When orthorhombic Sc6Zn5Si (Cmmm) is calculated with DFT-PBEsol, the unit cell volume is 426.1 Å³ and the number of formula units Z is 2. We ran hybrid DFT (HSE06) on orthorhombic NaSCN (Pnma) and found that its cell volume (Z = 4) is 313.6 Å³ and its volume per atom is 19.60 Å³.